Computed values

MACE-MPA-0+D3(BJ) (machine-learned potential) gives NaFeO6Br [P312] (remark: doubtful: it relaxed to a cell whose proportions differ from the given one's by over 8%) a volume of 12.0 A^3/atom.

r²SCAN+rVV10 gives InSb2Se3 [P-1] a volume of 29.1 A^3/atom.